crystal  symmetry  functional  result
Pb8Mg2Te5SSe4  Amm2  DFT (PBEsol)  volume of the unit cell 1187 Å³; number of formula units Z 2
Ru3Ge  P63/mmc  DFT (r2SCAN)  volume of the unit cell (8 atoms) 110.7 Å³; volume per atom 13.84 Å³
Na6In2As3P  Cm  r2SCAN+D4  volume of the unit cell 603.2 Å³; number of formula units Z 2; volume per atom 25.13 Å³
CuHg  Pnma  DFT (r2SCAN)  volume of the unit cell 266.2 Å³; number of atoms in the cell 16
Ni8Sn3  C2/m  SevenNet-0 (machine-learned potential)  volume of the unit cell (Z = 2) 290.9 Å³
CdZnTe2  P3m1  bond-order (force field)  volume of the unit cell (4 atoms) 122.8 Å³; volume per atom 30.71 Å³
Zn2HfSnO6  R3  MACE-MPA-0 (machine-learned potential)  volume of the unit cell (hexagonal axes) 357.4 Å³; number of formula units Z 3
Cs3Rb5Te4  Pm  hybrid DFT (HSE06)  volume of the unit cell (12 atoms) 601.8 Å³
Ga2Se5  C2/m  rev-vdW-DF2  volume of the unit cell (14 atoms) 349.3 Å³
Mo3Rh2Ni  P-6m2  HSEsol  volume of the unit cell 81.51 Å³; number of formula units Z 1; volume per atom 13.58 Å³
YZnAl4  F-43m  DFT (PBEsol)  volume of the unit cell 451.8 Å³; number of atoms in the cell 24; volume per atom 18.82 Å³
MgTiTeO6  P312  SevenNet-0 (machine-learned potential)  volume of the unit cell 104.2 Å³; number of formula units Z 1; volume per atom 11.58 Å³